Simulation summary

Zn2SiO4-III (Pnma, orthorhombic), neutral Vac_Si, under silicon-rich conditions; DFT-r2SCAN; total moment difference (final − initial): 0.0 μB
MgTaPt2 (Pmm2); DFT-HSE06; DOS within ~0.2 eV of E_F: 0.456 states/eV per atom; average band velocity magnitude at E_F: 5.586 10⁵ m/s
Ca2Ru2B2C (C2/m, monoclinic); DFT-r2SCAN; spectral position of the reflectivity minimum: 620 nm; R at the reflectance dip: 36 %
Li4(O2)3 (Cc); DFT-r2SCAN; resistivity × MFP, worst axis: 220 ×10⁻¹⁶ Ω m²; charge-current spin polarization P_j: -100 %